Calculated properties

r2SCAN meta-GGA gives tetragonal Sc2TiPt6Al3 (I4/mmm) a unit-cell volume of 378.2 Å³ and a number of formula units Z of 2.
r2SCAN meta-GGA gives rhombohedral BiScO3 (R-3) a unit-cell volume (hexagonal axes) of 484.8 Å³ and a number of atoms in the cell of 30.
r2SCAN meta-GGA gives rhombohedral In5N2P2As (R3m) a unit-cell volume (hexagonal axes, 30 atoms) of 657.3 Å³.
SevenNet-0 (machine-learned potential) gives tetragonal Zr2TiVN4 (I4/mmm) (remark: not the ground state) a unit-cell volume (16 atoms) of 175.1 Å³.
r2SCANh predicts that orthorhombic SrLu2O4 (Cmcm) has a unit-cell volume of 393.1 Å³, a number of atoms in the cell of 28 and a volume per atom of 14.04 Å³.
DFT (PBEsol) gives Cs2LiIrCl6 (P-3m1) a unit-cell volume (10 atoms) of 265.1 Å³.
PET-OMat-S (machine-learned potential) predicts that tetragonal ZrRhAs (P4/nmm) has a unit-cell volume of 121.7 Å³, a number of formula units Z of 2 and a volume per atom of 20.28 Å³.
r2SCAN meta-GGA gives tetragonal Na2CaC4 (P-4m2) a unit-cell volume of 170.6 Å³ and a number of atoms in the cell of 7.
DFT (PBEsol) gives trigonal CoNi3Cu2 (P3m1) a unit-cell volume (6 atoms) of 63.96 Å³.
r2SCAN meta-GGA predicts that TiFeGe2 (Pbam) has a unit-cell volume (Z = 12) of 691.2 Å³.
r2SCAN meta-GGA predicts that monoclinic Mg3FeInN4 (Cc) has a unit-cell volume of 933.8 Å³ and a number of formula units Z of 8.
PBEsol+D3(BJ) gives monoclinic LiAsO2 (P2_1/m) (remark: doubtful: it relaxed to a cell whose proportions differ from the given one's by over 8%) a unit-cell volume of 96.82 Å³, a number of atoms in the cell of 8 and a volume per atom of 12.10 Å³.
r2SCAN meta-GGA predicts that AcThPO2 (P3m1) has a unit-cell volume of 103.8 Å³ and a number of atoms in the cell of 5.
r2SCAN meta-GGA predicts that tetragonal YNi4As2 (P4_2/mnm) has a unit-cell volume of 194.2 Å³, a number of formula units Z of 2 and a volume per atom of 13.87 Å³.
r2SCAN meta-GGA predicts that orthorhombic Y6Ag5Ge (Cmmm) has a unit-cell volume (24 atoms) of 566.9 Å³.
r2SCAN meta-GGA predicts that hexagonal Ti2Cr3Si (P6_3/mmc) has a unit-cell volume of 158.5 Å³ and a number of formula units Z of 2.
DFT (PBEsol) predicts that cubic SnS2 (Pa-3) has a unit-cell volume of 249.3 Å³, a number of formula units Z of 4 and a volume per atom of 20.78 Å³.
DFT (PBEsol) predicts that tetragonal RuCoGa2 (P4/mmm) has a unit-cell volume of 50.02 Å³ and a number of atoms in the cell of 4.
r2SCAN+rVV10 predicts that Fe3VS4 (Cc) has a unit-cell volume (32 atoms) of 476.2 Å³.
r2SCAN+rVV10 predicts that beta′-LiZr2(PO4)3 has a unit-cell volume (72 atoms) of 974.2 Å³ and a volume per atom of 13.53 Å³.
r2SCAN meta-GGA gives orthorhombic Ti4CuAg5 (Amm2) a unit-cell volume of 332.8 Å³ and a number of formula units Z of 2.
r2SCAN meta-GGA predicts that trigonal Ag2Au9Zn4 (P-3m1) has a unit-cell volume (Z = 1) of 263.0 Å³.
r2SCAN+D3(BJ)+SOC predicts that trigonal CdZnSeTe (P3m1) has a unit-cell volume of 225.6 Å³ and a number of formula units Z of 2.
MS1 predicts that BaZn2P2 (I4/mmm) has a unit-cell volume (Z = 2) of 214.0 Å³.